First-principles data

DFT-HSE06 gives Ba substituting for Cs in Cs2PdH2 (I4/mmm) (1 in 10) an energy of substitution of -0.3 eV.
r²SCAN+rVV10 predicts that a Cd substitutional on Ca in Ca2MnPd3As4 (P-4m2) (1 in 8) (remark: doubtful: it includes the strain energy of another functional's geometry) has an energy of substitution of 3.2 eV.
AM05 predicts that a Ga substitutional on Cu (site 1 of 2) in kesterite-type CZTSe (1 in 8) (remark: doubtful: it includes the strain energy of another functional's geometry) has an energy of substitution of 0.4 eV.
DFT-r2SCAN gives a Cl substitutional on Se in CdAl2S3Se (P1) (1 in 5) an energy of substitution of 1.3 eV.